- CuAgHgSnS4 (space group I-4, tetragonal), under biaxial strain of +2.25% in the (001) plane: PET-MAD-S 1.6 (machine-learned potential) softest optical mode frequency at q = 0 (negative if unstable) 37.08 cm-1
- NbMo4 (space group I4/m), Ta substituting for Nb, 1 in 5: r²SCAN+rVV10 density of states N(E) averaged over approximately E_F ± 0.4 eV 0.501 states/eV per atom
- ThZrTiO6 (space group Cm, monoclinic), uniaxially strained by -1.6% along [100]: r²SCAN+rVV10 calculated band gap E_g 3.7 eV
- Mg3CuGa2 (space group Pnma, orthorhombic): r2SCAN meta-GGA number of electrons in occupied 3d states per Cu atom 9.8, band center ε_3d − E_F of occupied Cu states -3.55 eV, number of electrons in occupied 4s states per Ga atom 1.6, band center ε_4s − E_F of occupied Ga states -6.39 eV, number of electrons in occupied 4p states per Ga atom 3.3, band center ε_4p − E_F of occupied Ga states -2.67 eV
- AcIrAsO (space group P4/nmm, tetragonal): r2SCAN meta-GGA resistivity–mean free path product along the worst axis 338 ×10⁻¹⁶ Ω m²
- LaRhZnSi2 (space group I-4m2, tetragonal): r2SCAN meta-GGA atomic volume 18 Å³/atom
- RbTlO2 (space group R-3m, rhombohedral): r²SCAN+SOC (remark: The undoped crystal's own electrons and holes change the coefficient by 10 μV/K or more up to 10¹⁸ per cm³ at 900 K, and the second set's often at heavier doping and lower temperature too. Those values hang on the gap, and on giving electrons and holes the same relaxation time. r2SCAN usually makes a gap too narrow. HSE06 gives these bands a gap of 2.02 eV) intrinsic Seebeck coefficient at 900 K -555 uV/K
- Mg2CdHgS2Se2 (space group Pmm2, orthorhombic), under biaxial strain of -1.5% in the (010) plane: DFT (PBEsol) softest optical mode frequency at q = 0 (negative if unstable) 30.23 cm-1